Calculated properties

We ran r²SCAN+rVV10 on tetragonal PuSnOSe2 [P4/nmm] and found that its states at the Fermi level per eV per atom of its element (Pu 6d) is 0.061, its states at the Fermi level per eV per atom of its element (Pu 5f) is 1.42, its states at the Fermi level per eV per atom of its element (Sn 5s) is 0.27, its states at the Fermi level per eV per atom of its element (Sn 5p) is 0.16, its states at the Fermi level per eV per atom of its element (O 2p) is 0.047 and its states at the Fermi level per eV per atom of its element (Se 4p) is 0.26.
We ran r²SCAN on AuBe [P213] and found that its states at the Fermi level per eV per atom of its element (Au 5d) is 0.085.
When orthorhombic Ag3MnF8 [C222] is calculated with r²SCAN+U, the states at the Fermi level per eV per atom of its element (Ag 4d) is 1.26, the states at the Fermi level per eV per atom of its element (Mn 3d) is 0.070 and the states at the Fermi level per eV per atom of its element (F 2p) is 0.22.
We ran r²SCAN on tetragonal Ca2Ir3InGa4 [P-4m2] and found that its states at the Fermi level per eV per atom of its element (Ca 3d) is 0.25, its states at the Fermi level per eV per atom of its element (Ir 5d) is 0.48, its states at the Fermi level per eV per atom of its element (In 5s) is 0.044, its states at the Fermi level per eV per atom of its element (In 5p) is 0.25, its states at the Fermi level per eV per atom of its element (Ga 4s) is 0.047 and its states at the Fermi level per eV per atom of its element (Ga 4p) is 0.32.
When Ta10Ge6B [P-31m] is calculated with r²SCAN, the states at the Fermi level per eV per atom of its element (Ta 5d) is 0.52, the states at the Fermi level per eV per atom of its element (Ge 4s) is 0.013, the states at the Fermi level per eV per atom of its element (Ge 4p) is 0.086 and the states at the Fermi level per eV per atom of its element (B 2p) is 0.063.
We ran r²SCAN on tetragonal ScHfInGa [P4mm] and found that its states at the Fermi level per eV per atom of its element (Sc 3d) is 1.03, its states at the Fermi level per eV per atom of its element (Hf 5d) is 1.03, its states at the Fermi level per eV per atom of its element (In 5s) is 0.026, its states at the Fermi level per eV per atom of its element (In 5p) is 0.25, its states at the Fermi level per eV per atom of its element (Ga 4s) is 0.033 and its states at the Fermi level per eV per atom of its element (Ga 4p) is 0.22.
When orthorhombic LaMnIn4 [Pmma] is calculated with r²SCAN, the states at the Fermi level per eV per atom of its element (La 5d) is 0.47, the states at the Fermi level per eV per atom of its element (La 4f) is 0.078, the states at the Fermi level per eV per atom of its element (Mn 3d) is 0.44, the states at the Fermi level per eV per atom of its element (In 5s) is 0.048 and the states at the Fermi level per eV per atom of its element (In 5p) is 0.17.
When TiW [Cmmm] is calculated with r²SCAN, the states at the Fermi level per eV per atom of its element (Ti 3d) is 1.15 and the states at the Fermi level per eV per atom of its element (W 5d) is 0.60.